* tetragonal Mn<sub>2</sub>Ti<sub>2</sub>O<sub>5</sub>Br<sub>2</sub> (space group I4/mmm): DFT-HSE06 sizes of the largest moments within atomic spheres (Mn) 4.32 μB
* monoclinic MnP<sub>4</sub>O<sub>11</sub> (space group P2<sub>1</sub>/c): DFT-HSE06 sizes of the largest moments within atomic spheres (Mn) 4.30 μB
* BaSr2MnBr8 (space group P2/m): DFT-HSE06 sizes of the largest moments within atomic spheres (Mn) 4.58 μB
* monoclinic BrF<sub>4</sub>·2HF (space group Pc): DFT-HSE06 sizes of the largest moments within atomic spheres (Br) 0.20 μB, sizes of the largest moments within atomic spheres (F) 0.13 μB
* orthorhombic CaCrF<sub>5</sub> (space group Immm): DFT-HSE06 sizes of the largest moments within atomic spheres (Cr) 2.40 μB
* monoclinic Ca<sub>2</sub>NiRhO<sub>6</sub> (space group C2/m): DFT-HSE06 sizes of the largest moments within atomic spheres (Ni) 1.64 μB, sizes of the largest moments within atomic spheres (Rh) 1.30 μB, sizes of the largest moments within atomic spheres (O) 0.22 μB
* Mg3Ni5O8 (space group R-3m): DFT-HSE06 sizes of the largest moments within atomic spheres (Ni) 1.71 μB, sizes of the largest moments within atomic spheres (O) 0.13 μB
* WMnLi4O6 (space group C2): DFT-HSE06 sizes of the largest moments within atomic spheres (Mn) 4.17 μB
* rhombohedral CaWF<sub>6</sub> (space group R-3): DFT-HSE06 sizes of the largest moments within atomic spheres (W) 0.96 μB
* orthorhombic C<sub>6</sub>H<sub>4</sub>CuN<sub>4</sub>O<sub>2</sub> (space group P2<sub>1</sub>2<sub>1</sub>2<sub>1</sub>): DFT-HSE06 sizes of the largest moments within atomic spheres (Cu) 0.73 μB
* rhombohedral K<sub>3</sub>In<sub>3</sub>RhO<sub>8</sub> (space group R-3m): DFT-HSE06 sizes of the largest moments within atomic spheres (Rh) 0.64 μB
* cubic Cs<sub>2</sub>TlCrCl<sub>6</sub> (space group Fm-3m): DFT-HSE06 sizes of the largest moments within atomic spheres (Cr) 2.79 μB